Simulation summary

With PET-OMat-S+D3(BJ) (machine-learned potential), we obtain for monoclinic SnPtS$_{2}$Se$_{2}$ (C2/m) a volume of the conventional unit cell of 267.2 Å³ and a number of atoms in the cell of 12.
With r2SCAN+D3(BJ)-ATM, we obtain for tetragonal Sr$_{4}$ZnCdSi$_{4}$O$_{2}$S$_{12}$ (P$\bar{4}$) a unit cell volume of 542.6 Å³ and a number of formula units Z of 1.
With GGA-PBE, we obtain for tetragonal La$_{2}$ScAlO$_{6}$ (P4/mmm) a cell volume V (10 atoms) of 123.1 Å³.
Calculations on tetragonal LaScGa$_{2}$O$_{6}$ (P4/mmm) with GGA-PBE yield a conventional cell volume of 114.2 Å³ and a number of formula units Z of 1.
With optB88-vdW, we obtain for monoclinic Y$_{2}$C$_{3}$N$_{6}$ (C2/m) a unit cell volume of 280.7 Å³ and a number of atoms in the cell of 22.
Calculations on TaIrCo (P63/mmc) with r²SCAN yield a cell volume (6 atoms) of 82.69 Å³.
Calculations on orthorhombic AgAuO (Cmme) with r²SCAN yield a unit cell volume of 212.1 Å³ and a number of formula units Z of 4.
With SevenNet-0 (machine-learned potential), we obtain for tetragonal BaHfFe$_{2}$Si$_{2}$ (P4mm) a volume of the unit cell (6 atoms) of 120.5 Å³ and a volume per atom of 20.09 Å³.
With SOGGA, we obtain for rock-salt ScAs a volume of the unit cell (8 atoms) of 157.5 Å³.
Calculations on rhombohedral Ta$_{2}$NiAl$_{3}$ (R$\bar{3}$m) with EAM (force field) (remark: doubtful: it relaxed to a cell whose proportions differ from the given one's by over 8%) yield a unit cell volume (hexagonal axes) of 287.4 Å³ and a number of atoms in the cell of 18.
With GGA-PBE, we obtain for cubic Mg$_{4}$O(SO$_{4}$)$_{3}$ (P$\bar{4}$3m) a unit cell volume (20 atoms) of 486.6 Å³ and a volume per atom of 24.33 Å³.
With r²SCAN, we obtain for tetragonal MgBr$_{2}$ (I$\bar{4}$2d) a unit cell volume of 401.9 Å³, a number of formula units Z of 4 and a volume per atom of 33.49 Å³.
Calculations on monoclinic In$_{5}$GaSe$_{6}$ (Cm) with PBE+D3(BJ) yield a unit cell volume (24 atoms) of 683.7 Å³ and a volume per atom of 28.49 Å³.
With r²SCAN, we obtain for hexagonal Ca$_{3}$NiAl$_{3}$Si$_{2}$ (P$\bar{6}$2m) a cell volume V (Z = 1) of 175.6 Å³.
Calculations on cubic Li$_{4}$BrCl$_{3}$ (Pm$\bar{3}$m) with r²SCAN yield a cell volume V of 141.8 Å³ and a number of formula units Z of 1.
With HSE, we obtain for monoclinic InGa$_{3}$P$_{4}$ (Pm) a cell volume of 173.3 Å³ and a number of atoms in the cell of 8.
With r2SCAN+rVV10, we obtain for trigonal Co$_{3}$CuSn$_{4}$ (P3m1) a unit-cell volume (8 atoms) of 155.2 Å³.
With GFN1-xTB (tight binding), we obtain for tetragonal Sn$_{2}$GeSi (P$\bar{4}$m2) a unit-cell volume (4 atoms) of 111.7 Å³.
Calculations on monoclinic ZnCdAl$_{2}$Ga$_{2}$O$_{8}$ (C2/m) with MACE-MPA-0 (machine-learned potential) yield a unit-cell volume of 303.5 Å³ and a number of atoms in the cell of 28.
Calculations on AgPt7 (R-3m) with r²SCAN yield a unit cell volume (hexagonal axes) of 372.2 Å³ and a number of formula units Z of 3.
Calculations on orthorhombic NaMg$_{2}$Zr$_{2}$TaN$_{6}$ (Fddd) with r²SCAN yield a volume of the unit cell (Z = 8) of 1085 Å³.
Calculations on rhombohedral CdHg$_{4}$Se$_{2}$Te$_{3}$ (R3m) with r²SCAN yield a unit-cell volume (hexagonal axes) of 993.5 Å³, a number of atoms in the cell of 30 and a volume per atom of 33.12 Å³.
With PET-OMat-S (machine-learned potential), we obtain for RhPtNi2Cu4 (Fmm2) a unit cell volume of 397.9 Å³, a number of atoms in the cell of 32 and a volume per atom of 12.43 Å³.
Calculations on tetragonal Ti$_{2}$SiGeO$_{8}$ (I$\bar{4}$m2) with GGA-PBEsol yield a unit-cell volume of 241.9 Å³, a number of atoms in the cell of 24 and a volume per atom of 10.08 Å³.